DFT results

In3GaAs4 (P-43m) / PBE / conventional cell volume 224.8 Å³ / number of formula units Z 1 / volume per atom 28.10 Å³